When RhSi4O10 (P4/ncc) is calculated with rVV10, the cell volume V (Z = 4) is 831.6 Å³.
When cubic perovskite CsCaF3 (Pm-3m) is calculated with r²SCAN, the cell volume V (Z = 1) is 92.10 Å³ and the volume per atom is 18.42 Å³.
When CaPd5 (#191) is calculated with PET-OMat-S (machine-learned potential), the cell volume V is 110.5 Å³ and the number of formula units Z is 1.
When FeCoB2 (I-4m2) is calculated with GGA-PBEsol, the cell volume V (Z = 4) is 123.3 Å³ and the volume per atom is 7.708 Å³.
We ran r²SCAN on Ag3SbPo4 (I-42m) and found that its cell volume V (16 atoms) is 581.3 Å³.
When HgFe2S2 (#139) is calculated with r²SCAN+rVV10, the cell volume V (10 atoms) is 215.3 Å³.
We ran WC on rock-salt ScS (Fm-3m) and found that its cell volume V is 137.6 Å³ and its number of atoms in the cell is 8.
When SrCa3Pt2Cu2Al8 (Cm) is calculated with r²SCAN, the cell volume V is 646.0 Å³, the number of formula units Z is 2 and the volume per atom is 20.19 Å³.
When WTi2VS8 (#35) is calculated with GGA-PBEsol, the cell volume V is 435.2 Å³, the number of formula units Z is 2 and the volume per atom is 18.13 Å³.
We ran revPBE+D3(BJ) on KBiO2 (#166) and found that its cell volume V (hexagonal axes) is 210.2 Å³, its number of atoms in the cell is 12 and its volume per atom is 17.52 Å³.
We ran GGA-PBE on LaGaSb2 (C2221) and found that its cell volume V is 450.7 Å³ and its number of atoms in the cell is 16.
When NbCo2NiSi5 (#156) is calculated with GFN1-xTB (tight binding), the cell volume V is 131.2 Å³, the number of formula units Z is 1 and the volume per atom is 14.58 Å³.
When HfCrC (#156) is calculated with rMS-RPBEl, the cell volume V is 40.05 Å³, the number of atoms in the cell is 3 and the volume per atom is 13.35 Å³.
We ran GGA-PBEsol on LiZnP (#216) and found that its cell volume V (Z = 4) is 182.2 Å³ and its volume per atom is 15.18 Å³.
We ran r²SCAN+U on Li3NiMn2O6 (#5) and found that its cell volume V (24 atoms) is 210.7 Å³ and its volume per atom is 8.780 Å³.
We ran r²SCAN+rVV10 on LiO2 (#139) and found that its cell volume V is 58.44 Å³ and its number of atoms in the cell is 6.
We ran r²SCAN on ZnIn2Te2O10 (#136) and found that its cell volume V is 356.1 Å³, its number of atoms in the cell is 30 and its volume per atom is 11.87 Å³.
When TaNbO5 (#26) is calculated with r²SCAN, the cell volume V (Z = 2) is 241.6 Å³.
When rock salt ScC is calculated with GGA-PBEsol, the cell volume V (8 atoms) is 99.78 Å³.
We ran MACE-MPA-0 (machine-learned potential) on BeCdGeS3O (P1) and found that its cell volume V is 133.4 Å³ and its number of atoms in the cell is 7.
When BaPa2O6 (#164) is calculated with r²SCAN, the cell volume V is 133.7 Å³, the number of formula units Z is 1 and the volume per atom is 14.85 Å³.
We ran DFT-LDA on PtAuBi2 (#164) and found that its cell volume V is 95.01 Å³ and its number of formula units Z is 1.
We ran r²SCAN on Cs4Tl4Te4SeS (#2) and found that its cell volume V is 605.9 Å³, its number of atoms in the cell is 14 and its volume per atom is 43.28 Å³.
When Pt2CuAu (#225) is calculated with PET-MAD-S 1.6 (machine-learned potential), the cell volume V is 243.8 Å³ and the number of atoms in the cell is 16.